DFT results

Au1 Ta1 in Cmme, #67 by HSE06 => polycrystalline shear wave velocity 1.458 km s⁻¹, θ_D^el 189.0 K
Co2 Cu3 Ni6 Ru4 in C2/m, #12 by PET-OMat-S (machine-learned potential) => polycrystalline shear wave velocity 3.085 km s⁻¹, θ_D^el 450.0 K
ordered RuAl₁.₅Ga₀.₅ in C2, #5 by PET-OMat-S+D3(BJ) (machine-learned potential) => polycrystalline shear wave velocity 3.666 km s⁻¹, θ_D^el 507.8 K
niobium dioxide in I4₁/amd, #141 by PBEsol => polycrystalline shear wave velocity 4.158 km s⁻¹, θ_D^el 608.7 K [experimental value: NbO2 (low-temperature phase (distorted rutile), I41/a): Debye temperature 596 K (from elastic constants); NbO2 (tetragonal, I41/a): transverse speed of sound 4.041 km/s (296 K, Hill average from single-crystal constants, ultrasonic pulse)]
GdAgGa2Al in I-4m2 by r2SCAN => polycrystalline shear wave velocity 2.723 km s⁻¹, θ_D^el 336.2 K
Ag1 Bi1 Rb2 in Cmcm, #63 by LDA => polycrystalline shear wave velocity 1.175 km s⁻¹, θ_D^el 119.3 K
Ag3 Au1 In2 Y6 in I4mm, #107 by SevenNet-0 (machine-learned potential) => polycrystalline shear wave velocity 1.249 km s⁻¹, θ_D^el 144.1 K
Pd4AlGa3 in Im-3m by MACE-MPA-0 (machine-learned potential) => polycrystalline shear wave velocity 1.381 km s⁻¹, θ_D^el 190.7 K